Crystal & Symmetry & Theory & Result \\
\hline
NiHf2S4 & #12 & r²SCAN & mean atomic volume 18.0 Å³/atom \\
Cs3PbMn2Cl9 & #164 & r2SCAN+U+rVV10 & electron DOS mass m_de 1.0 m₀; N_c at 300 K 2.6e+19 per cm³; gap to the next-higher conduction band in the same spin channel 0.36 eV; hole effective mass m_h* 1.6 m₀; valence band DOS mass 2.7 m₀; effective valence band density of states (300 K) 1.1e+20 per cm³ \\